Calculations on CaY15O24 [C2] with HSE06 yield a computed band gap of 0.00 eV.

With MN12-SX, we obtain for Si4C3Ge [I-42m] (-0.5% uniaxial strain along [110]) a computed band gap of 0.84 eV.

Calculations on orthorhombic CrC [Cmcm] with HSE06 yield a computed band gap of 0.00 eV.

With HSE06, we obtain for monoclinic FeVSe2 [P21/c] a computed band gap of 1.00 eV.

Calculations on CuAl3 [P-3m1] with M06-SX yield a computed band gap of 0.00 eV.

Calculations on monoclinic RaTaF7 [P21/m] with HSE06 yield a computed band gap of 8.00 eV.

Calculations on La2S3 [C2/m] with PBEsol yield a computed band gap of 2.01 eV. Measurements on La2S3 (phase not stated) find a band gap of 3.0 eV.

Calculations on monoclinic In3AsTe3 [Cm] with HSE06 yield a computed band gap of 0.45 eV.

Calculations on tetragonal Mn2CoAu [P4/mmm] with r2SCAN yield a computed band gap of 0.00 eV.

Calculations on tetragonal BaSrCa2Sb2O [I4mm] (-1.2% biaxial strain in the (001) plane) with PBEsol0 yield a computed band gap of 1.76 eV.

Calculations on TaWNi [Ima2] with optB86b-vdW yield a computed band gap of 0.00 eV.

Calculations on MgZnTe2 [Pmc21] with HSE06 yield a computed band gap of 2.59 eV.